Calculated properties

Task: estimate the HSE06 result for MnRe5Cd2Ge4 [Cmmm] (remark: not the ground state).
Answer: volume of the conventional unit cell 429.7 Å³ and number of atoms in the cell 24